With r2SCAN+D3(BJ), we obtain for WSSe [R3m, No. 160] (under an applied pressure of 2 GPa) a relative change in volume ΔV/V0 of -3.727 %.